Q: What does r²SCAN with spin–orbit coupling give for tetragonal LaSnV (P4/nmm, No. 129)?
A: The orbital moment of La for c-axis magnetisation is -0.006 μB, the orbital moment of V for c-axis magnetisation is -0.041 μB and the vanadium orbital moment m_orb for S ∥ a is -0.041 μB.

Q: What does r²SCAN+rVV10 with HSE06 band edges give for Fm-3m Li2S(110) on F-43m CdS(110)?
A: The valence band lineup (Li₂S measured from CdS) is -0.490 eV and the conduction band lineup (Li₂S measured from CdS) is 1.72 eV.

Q: What does MACE-MPA-0 (machine-learned potential) give for rhombohedral BeCd₆Te₇ (R3m, No. 160)?
A: The softest optical mode frequency at q = 0 (negative if unstable) is 15.71 cm-1.

Q: What does r²SCAN give for cubic H₆Na₂Pd (Fm3̄m, No. 225) (+3% strain applied along the [001] axis)?
A: The atomic volume is 10.8 Å³/atom.

Task: estimate the r²SCAN result for tetragonal Sc₃Zn₄Zr (P4/mmm, No. 123).
Answer: elastic modulus c11 125 GPa, elastic modulus c12 68.8 GPa, elastic modulus c13 72.5 GPa, elastic modulus c33 124 GPa, elastic modulus c44 77.6 GPa and elastic modulus c66 74.2 GPa

Task: estimate the r²SCAN+rVV10 result for In2TeSe (P-6m2).
Answer: electron density-of-states effective mass 0.11 m0, conduction band effective density of states N_c at 300 K 8.7e+17 per cm³, energy separation to the next conduction band 1.23 eV, effective hole mass 0.24 m0, valence band DOS mass 0.55 m0 and valence band effective density of states N_v at 300 K 1e+19 per cm³

Task: estimate the PBEsol+SOC result for rhombohedral B₂CrGaO₆ (R3̄, No. 148) (all spins aligned parallel).
Answer: largest local magnetic moment (spin contribution) 2.802 μB and largest orbital moment magnitude on any atom 0.031 μB

Q: What does r²SCAN+rVV10 give for Cs3HTe (Pm-3m)?
A: The electron band mass is 0.45 m0.